First-principles data

## NbBe in Pm-3m, no spin
r²SCAN results
E_form: 0.06 eV atom⁻¹

## NaLiAs₂ (sodium lithium arsenide) in P2₁/c, monoclinic
r²SCAN results
E_form: -0.54 eV atom⁻¹

## SrSi₄As₂ in Cmmm, orthorhombic
r²SCAN results
E_form: -0.36 eV atom⁻¹

## AcPt₂ intermetallic in P6/mmm, hexagonal
r²SCAN results
E_form: -1.12 eV atom⁻¹